DFT results

CaAg5In [I-4m2, tetragonal] was studied in HSE06, where its calculated bandgap equals 0.00 eV.